formula, space group, functional, result
Ce2Cl4S, C2/c, r²SCAN+U, ΔEf -2.67 eV atom⁻¹
BeCaN4Si2, I-4, PBEsol, average volume per atom 10.3 Å3/atom